{"formula": "K2NiO2", "sg": "I4/mmm", "xc": "GGA-PBEsol", "remark": "other calculations of this phase find no net moment", "total spin moment per formula unit [μB]": 2.00}
{"formula": "Rb2LiFeF6", "sg": "P-3m1, no. 164", "xc": "r²SCAN", "remark": "other calculations of this phase find no net moment", "total spin moment per formula unit [μB]": 5.0}